First-principles data

Within r²SCAN, Li4NbO4 (I4/m, No. 87) is found to have a perceptual lightness L* of 70, a CIE a* of -1, a color parameter b* of 1 and a C* (CIELAB color) of 1.

Within HSE06, NaSmCl4 (P-1, No. 2) (remark: 4f levels left out) is found to have a calculated direct band gap of 5.75 eV.

The (10-1) surface of Y4AsTe2Se (P2/m, No. 10) (terminated by Y over AsTe) was studied in r2SCAN+rVV10, where its WF equals 3.06 eV.

Within r²SCAN, CaAu2 (Imma, No. 74) is found to have a room-temperature resistivity of 12.9 uOhm cm.

Within r²SCAN, MgNbRh2 (Fm-3m, No. 225) (at the lattice parameters of MgNbFe2) is found to have a ⟨dNN⟩ of 2.703 Å and an average distance from the Rh site to its 8 nearest neighbors of 2.703 Å.

In6AlAs6P (R3m) (-3% biaxial strain in the (0001) plane) was studied in HSE06, where its calculated direct gap Eg,dir equals 0.777 eV, its E_strain equals 22.07 meV/atom and its mean in-plane normal stress in the tension-positive convention equals -4.416 GPa.

Sc2Cu2Ga (P4/mbm, No. 127) was studied in r²SCAN, where its ⟨q_Bader⟩(Sc) equals 1.54 e, its ⟨q_Bader⟩(Cu) equals -1.17 e and its ⟨q_Bader⟩(Ga) equals -0.73 e.

Al2TaC2 (Immm, No. 71) (P = 1.5 GPa) was studied in PBEsol, where its cell volume per atom equals 11.7 Å^3/atom.

Within r2SCAN, from the optical spectrum, TiNb3Al2C2 (P3m1, No. 156) is found to have a Drude plasma frequency of 3.66 eV.

Within r2SCAN+U, BiNiF5 (C2/c, No. 15) is found to have an average electron effective mass of 3.00 m₀.

Within r²SCAN, Rh2SnBi (P2_1/c, No. 14) is found to have a Rh 4d partial density of states at the Fermi level per eV per Rh atom of 0.23, a Sn 5s partial density of states at the Fermi level per eV per Sn atom of 0.025, a Sn 5p partial density of states at the Fermi level per eV per Sn atom of 0.16, a Bi 6s partial density of states at the Fermi level per eV per Bi atom of 0.031 and a Bi 6p partial density of states at the Fermi level per eV per Bi atom of 0.17.

Within PET-OMat-S (machine-learned potential), TiV2Co6Sn3 (Immm, No. 71) (P = 16 GPa) is found to have a lowest optical-branch frequency at the BZ center (negative for an imaginary mode) of 95.26 cm^-1.

C15H12N4O (P-1) was studied in r2SCAN+rVV10, where its electron mass parallel to the a-axis equals 5.1 m₀ and its conduction-band effective mass at 10° to the b direction equals 36 m₀.

Sc4Pd9Al24 (P-1, No. 2) was studied in r²SCAN, where its ⟨q_Bader⟩(Sc) equals 1.46 e, its ⟨q_Bader⟩(Pd) equals -3.88 e and its ⟨q_Bader⟩(Al) equals 1.21 e.

a-SiC0.385N0.538 (mass density 2.580 g cm⁻³) was studied in r2SCAN+rVV10 (remark: a learned potential made the glass), where its E equals 208.213 GPa, its mean nearest-neighbour bond distance equals 1.912 Å, its energy of formation from the elements equals -0.338 eV per atom and its pressure equals -9.678 GPa.

Within r²SCAN, CeNi2Si2 (I4/mmm, No. 139) is found to have a ⟨q_Bader⟩(Ce) of 1.54 e, a ⟨q_Bader⟩(Ni) of -0.54 e and a ⟨q_Bader⟩(Si) of -0.23 e.